According to DFT (r2SCAN), the (0001) surface plane of Ti6TaV7S26 [P-3] has a r2SCAN E_ads(H2, molecular) of -0.32 eV.
At the DFT (r2SCAN) level, the (212) surface plane of Ni2Cu2Zn3Ge [Pmmn] shows a r2SCAN E_ads(H2, molecular) of -0.17 eV.
According to DFT (r2SCAN), the (010) surface of MgZn3O4 [Pmn21] has a r2SCAN E_ads(H2, molecular) of -0.15 eV.